Simulation summary

Crystal; Symmetry; System; Theory; Remark; Result
amorphous TiO2; -; thallium substituting for titanium (Tl_Ti), average over sites; HSE06; "this method missed its lab check; a learned potential made the glass"; "0 → -1 charge transition level above the valence band top, atoms fixed in the relaxed structure of charge state 0 2.68 eV; vertical CTL (0 → -1) depth from the CBM 1.56 eV; -2 → -1 charge transition level above the valence band top, atoms fixed in the relaxed structure of charge state -2 1.92 eV; vertical CTL (-2 → -1) depth from the CBM 2.32 eV; -2 → -3 charge transition level above the valence band top, atoms fixed in the relaxed structure of charge state -2 3.66 eV; vertical CTL (-2 → -3) depth from the CBM 0.58 eV"
Co2ScGeC; Cmcm; -; r2SCAN; -; "principal EFG component V_zz at the C site -3.11 ×10²¹ V/m²; (V_xx − V_yy)/V_zz at the C site 0.51"
Fm-3m Al(110) on Fm-3m Na2S(110), fit 3; -; -; r²SCAN+rVV10; -; "shortest interatomic distance across the interface 2.40 Å; interfacial dipole 1.84 eV"
Al3Ir; P6_3/mmc; -; r2SCAN; -; "Bader volume averaged over Ir sites 41.4 Å3; Bader volume averaged over Al sites 6.6 Å3"
In2AgKSe4; R-3m; -; r²SCAN+rVV10; -; ΔE_f -0.8 eV per atom
NiNa2KO2; I4/mmm; iron substituting for nickel (Fe_Ni), 1 out of 5; HSE06; -; "net spin magnetic moment per cell 7 μ_B; maximum site-projected spin moment 2.716 μ_B"
kesterite copper magnesium tin selenide; -; -; GW (G0W0 from HSE06); -; "QP weight at the VBM 0.74; quasiparticle renormalization factor Z at the CBM 0.78"
PbCd2SrTeSe3; Pm; -; r2SCAN; -; lowest q = 0 optical phonon frequency ν_opt (minus sign if imaginary) 32.62 cm-1
SnIrNi2; P4/mmm; -; r2SCAN; -; "unscreened Drude plasma energy 4.04 eV; unscreened plasma energy (minimum over polarisation directions) 3.19 eV; position of the lowest plasmon resonance 16.48 eV; −ε′/ε″ (633 nm) 0.13; solar absorptance of an opaque sample 38 %; luminous transmittance of a 10 nm thick film 18 %"
dipotassium hexafluorotitanate; P-3m1; -; r2SCAN; -; "second-order elastic constant C11 65.5 GPa; second-order elastic constant C12 23.4 GPa; second-order elastic constant C13 19.0 GPa; second-order elastic constant C33 53.5 GPa; second-order elastic constant C44 13.2 GPa; second-order elastic constant C14 -3.1 GPa"
Sc2CsCl7; P2_1/m; -; r²SCAN+rVV10 shifted to the HSE06 gap; -; "index of refraction at 31° to the a-axis for a wavelength of 589 nm 1.77; b-axis refractive index at 589 nm 1.84; refractive index at 589 nm at 31° to the c axis 1.85"
Zn3PdZr2; Fmmm; -; r2SCAN; -; density of states at the Fermi level 0.51 per eV per atom